Formula; Space group; System; Functional; Result
monoclinic P2V; C2/m, No. 12; -; DFT (r2SCAN); "TDDFT absorption depth at 30.4 nm 55.7 nm; TDDFT absorption depth at 58.4 nm 12.6 nm; R(30.4 nm) from TDDFT 0.17 %; R(58.4 nm) from TDDFT 37.7 %"
cubic GeLiRh2; Fm-3m, No. 225; same cell size and shape as LiCu2Ge; DFT (r2SCAN); "mean density of states in a window of roughly ±0.2 eV centred on EF 0.243 states/eV per atom; average band velocity magnitude at EF 8.879 10⁵ m/s; isotropically averaged Drude plasma energy 6.368 eV; orientationally averaged ρλ figure of merit 10.97 10⁻¹⁶ Ω m²"
monoclinic Hf4NS5; C2/m, No. 12; -; DFT (r2SCAN); "electric field gradient (EFG) Vzz at nitrogen nuclei -1.08 ×10²¹ V/m²; N quadrupolar asymmetry parameter ηQ 0.45; N NQCC (absolute value) 0.533 MHz; maximum nitrogen nuclear quadrupole resonance (NQR) frequency 0.459 MHz"
rhombohedral GaMg3Zn8; R3m, No. 160; -; DFT (r2SCAN); density of electronic states at εF 0.28 per eV per atom